Simulation summary

formula; symmetry; functional; result
Y4BSeS2; I-4m2, tetragonal; r2SCAN meta-GGA; "yttrium 4d density of states at the Fermi energy per eV per yttrium atom 0.35; boron 2p density of states at the Fermi energy per eV per boron atom 0.29; selenium 4p density of states at the Fermi energy per eV per selenium atom 0.039; sulfur 3p density of states at the Fermi energy per eV per sulfur atom 0.043"
FrPtP; P21/c; r²SCAN+rVV10; "platinum 5d density of states at the Fermi energy per eV per platinum atom 0.16; phosphorus 3p density of states at the Fermi energy per eV per phosphorus atom 0.30"
Pd14AuAl; Amm2, orthorhombic; r2SCAN meta-GGA; "palladium 4d density of states at the Fermi energy per eV per palladium atom 1.21; gold 5d density of states at the Fermi energy per eV per gold atom 0.25; aluminum 3p density of states at the Fermi energy per eV per aluminum atom 0.17"
CoNiRh14; Amm2, orthorhombic; r2SCAN meta-GGA; "cobalt 3d density of states at the Fermi energy per eV per cobalt atom 1.24; nickel 3d density of states at the Fermi energy per eV per nickel atom 0.87; rhodium 4d density of states at the Fermi energy per eV per rhodium atom 1.19"